Computed values

Hf4C2N (space group C2/m, #12) by DFT (r2SCAN) → cell volume (Z = 2) 194.3 Å³
ScVGe (space group P4/nmm, #129) by DFT (r2SCAN) → unit cell volume (6 atoms) 102.1 Å³
Ti2SiC MAX phase by vdW-DF3-opt1 → unit cell volume (Z = 2) 101.7 Å³
ScHfMn2Co4 (space group P4/mmm, #123) by DFT (r2SCAN) → unit cell volume 108.0 Å³, number of atoms in the cell 8
tantala (space group I4/mmm, #139) by DFT (PBEsol) → volume of the unit cell 261.1 Å³, number of atoms in the cell 14
NbCrCo (space group Imma, #74) by hybrid DFT (HSE06) → volume of the conventional unit cell (Z = 4) 153.9 Å³, volume per atom 12.83 Å³
Ge4SSe3 (space group P4/mmm, #123) by PET-MAD-S 1.6 (machine-learned potential) → unit cell volume (8 atoms) 174.5 Å³, volume per atom 21.82 Å³
W3Pt2Ni (space group P4/mmm, #123) by PET-OMat-S (machine-learned potential) → unit-cell volume 89.11 Å³, number of formula units Z 1
Mo2Ge (space group P4/nmm, #129) by DFT (PBEsol) → unit cell volume (Z = 2) 92.15 Å³
GaB4P4Sb (space group Imm2, #44) by DFT (r2SCAN) → unit-cell volume (Z = 2) 288.0 Å³, volume per atom 14.40 Å³
MoWO4 (space group P4/mmm) by DFT (PBEsol) → unit cell volume (6 atoms) 59.03 Å³
IrCo4Al5 (space group Cmmm) by DFT (PBEsol) → volume of the conventional unit cell 235.0 Å³, number of atoms in the cell 20
SnGe2SiSe8 (space group P2, #3) by DFT (PBEsol) → cell volume 330.1 Å³, number of atoms in the cell 12
Nb2W3C2N3 (space group P3m1) by DFT (r2SCAN) → unit-cell volume 105.9 Å³, number of formula units Z 1
TaCo4Cu (space group F-43m, #216) by PET-OMat-S (machine-learned potential) → volume of the unit cell (Z = 4) 287.8 Å³
PbSn2BrF5 (space group P4mm, #99) by r2SCAN+rVV10 → cell volume 155.7 Å³, number of atoms in the cell 9